Simulation summary

crystal, space group, method, result
TiNbMoN3, Imm2, PBE, unit-cell volume (12 atoms) 122.4 Å³
Ta2Hf2C3, R-3m, PBEsol, cell volume (hexagonal axes) 269.0 Å³; number of atoms in the cell 21; volume per atom 12.81 Å³
AlCd2PO2, Cmc2_1, PBEsol, conventional cell volume (Z = 4) 402.0 Å³; volume per atom 16.75 Å³
Bi4Sb4Te5Se7, P2/m, PBE+D3(BJ), cell volume V (20 atoms) 586.5 Å³; volume per atom 29.33 Å³
YS2, C2/m, HSE06, volume of the conventional unit cell 274.0 Å³; number of formula units Z 4
Ga2TeSe, P6_3mc, PET-OMat-S+D3(BJ) (machine-learned potential), cell volume V 218.0 Å³; number of formula units Z 2
MnIn2F4, I4/mmm, CHGNet 0.3.0 (machine-learned potential), conventional cell volume 247.4 Å³; number of formula units Z 2; volume per atom 17.67 Å³
Al2Pt2LaAg, P-3m1, HSE06, unit cell volume (6 atoms) 116.3 Å³; volume per atom 19.38 Å³